ZnGeSiO5 (P2/c, monoclinic) was studied in r²SCAN+rVV10, where its heat of formation equals -2.19 eV per atom.
Within DFT-r2SCAN, Ba2CaIn2O6 (I4/mmm, tetragonal) is found to have an energy above the convex hull of 35 meV atom⁻¹, a cohesion energy of 4.99 eV per atom and a crystal density of 6.05 g/cm³.